First-principles data

RhNb4C2 (Cmcm) was studied in r2SCAN, where its imaginary dielectric function ε_2 (interband only) at 0.5 eV equals 85, its imaginary dielectric function ε_2 (interband only) at 0.75 eV equals 67, its imaginary dielectric function ε_2 (interband only) at 1 eV equals 48, its imaginary dielectric function ε_2 (interband only) at 1.25 eV equals 37, its imaginary dielectric function ε_2 (interband only) at 1.5 eV equals 32 and its imaginary dielectric function ε_2 (interband only) at 2 eV equals 22.
NiSr2Ba (Cmcm) was studied in r²SCAN+rVV10, where its imaginary dielectric function ε_2 (interband only) at 3 eV equals 4.9 and its imaginary dielectric function ε_2 (interband only) at 5 eV equals 2.0.
IrSrGe (P2_13) was studied in r2SCAN, where its imaginary dielectric function ε_2 (interband only) at 3 eV equals 9.5 and its imaginary dielectric function ε_2 (interband only) at 5 eV equals 5.7.
Within r2SCAN, Na2Mg2F7 (Fd-3m) is found to have an imaginary dielectric function ε_2 (interband only) at 3 eV of 0.00 and an imaginary dielectric function ε_2 (interband only) at 5 eV of 0.00.
V2NaBr6 (C2/m) was studied in r²SCAN+U+rVV10, where its imaginary dielectric function ε_2 (interband only) at 3 eV equals 0.48 and its imaginary dielectric function ε_2 (interband only) at 5 eV equals 3.4.
In3Pd2Y2 (C2/m) was studied in r2SCAN, where its imaginary dielectric function ε_2 (interband only) at 0.5 eV equals 82, its imaginary dielectric function ε_2 (interband only) at 0.75 eV equals 52, its imaginary dielectric function ε_2 (interband only) at 1 eV equals 33, its imaginary dielectric function ε_2 (interband only) at 1.25 eV equals 27, its imaginary dielectric function ε_2 (interband only) at 1.5 eV equals 20 and its imaginary dielectric function ε_2 (interband only) at 2 eV equals 15.
Within r2SCAN, BiAu4Ca5 (P4/mmm) is found to have an imaginary dielectric function ε_2 (interband only) at 3 eV of 5.8 and an imaginary dielectric function ε_2 (interband only) at 5 eV of 5.2.
Within r2SCAN, Ru4YB4 (I4_1/acd) is found to have an imaginary dielectric function ε_2 (interband only) at 0.5 eV of 35, an imaginary dielectric function ε_2 (interband only) at 0.75 eV of 21, an imaginary dielectric function ε_2 (interband only) at 1 eV of 29, an imaginary dielectric function ε_2 (interband only) at 1.25 eV of 35, an imaginary dielectric function ε_2 (interband only) at 1.5 eV of 31 and an imaginary dielectric function ε_2 (interband only) at 2 eV of 28.
Within r2SCAN, Be8Os3Ta (P3m1) is found to have an imaginary dielectric function ε_2 (interband only) at 0.5 eV of 60, an imaginary dielectric function ε_2 (interband only) at 0.75 eV of 45, an imaginary dielectric function ε_2 (interband only) at 1 eV of 35, an imaginary dielectric function ε_2 (interband only) at 1.25 eV of 29, an imaginary dielectric function ε_2 (interband only) at 1.5 eV of 25 and an imaginary dielectric function ε_2 (interband only) at 2 eV of 25.
Within r2SCAN, Ca3Pd3Zn (Cmcm) is found to have an imaginary dielectric function ε_2 (interband only) at 0.5 eV of 61, an imaginary dielectric function ε_2 (interband only) at 0.75 eV of 51, an imaginary dielectric function ε_2 (interband only) at 1 eV of 41, an imaginary dielectric function ε_2 (interband only) at 1.25 eV of 23, an imaginary dielectric function ε_2 (interband only) at 1.5 eV of 14 and an imaginary dielectric function ε_2 (interband only) at 2 eV of 8.1.
Within r2SCAN, Bi2Rh3La2 (I2_13) is found to have an imaginary dielectric function ε_2 (interband only) at 3 eV of 13 and an imaginary dielectric function ε_2 (interband only) at 5 eV of 10.
Within r2SCAN, Y2TiPd9 (P4/mmm) is found to have an imaginary dielectric function ε_2 (interband only) at 0.5 eV of 16, an imaginary dielectric function ε_2 (interband only) at 0.75 eV of 7.3, an imaginary dielectric function ε_2 (interband only) at 1 eV of 12, an imaginary dielectric function ε_2 (interband only) at 1.25 eV of 14, an imaginary dielectric function ε_2 (interband only) at 1.5 eV of 28 and an imaginary dielectric function ε_2 (interband only) at 2 eV of 26.